Simulation summary

| formula | space group | case | theory | result |
|---|---|---|---|---|
| Co2SbAsSe2 | P21 | on the lattice of Co2SbAsS2 | r2SCAN+rVV10 | theoretical minimum direct band gap 0.785 eV |
| rhombohedral Au2 Ca4 Pt1 | R$\bar{3}$m, rhombohedral | - | r²SCAN | Fermi-level density of states g(E$_F$) in the presence of SOC 0.57 per eV per atom |